When Mg2Zn3S2SeTe2 (space group Cm) is calculated with PET-OMat-S (machine-learned potential), the volume of the unit cell is 515.0 Å³, the number of formula units Z is 2 and the volume per atom is 25.75 Å³.